Computed values

With r²SCAN+rVV10, we obtain for CdFeRh4Al2 in P4/mmm a unit-cell volume (Z = 1) of 111.2 Å³. With PET-OMat-S (machine-learned potential), we obtain for Co6TaTi in P4/mmm, #123 a unit cell volume (8 atoms) of 93.77 Å³ and a volume per atom of 11.72 Å³. Calculations on SnReSe4 in P3m1 with rev-vdW-DF2 yield a volume of the unit cell (Z = 1) of 141.3 Å³. With DFT-HSE06, we obtain for Mg4SO3 in Amm2, #38 a cell volume (Z = 2) of 234.6 Å³.